Computed values

[DFT-r2SCAN] Ni3Sc2Ge [#194]: bulk modulus = 149 GPa